Computed values

| Formula | Symmetry | Method | Result |
|---|---|---|---|
| YCo2RuC | P4/mmm | r2SCAN + SOC | cobalt orbital moment m_orb for S ∥ a 0.039 μ_B |
| FeMn2V | F-43m | r2SCAN + SOC | vanadium orbital moment m_orb for S ∥ a -0.023 μ_B; iron orbital moment m_orb for S ∥ a 0.043 μ_B |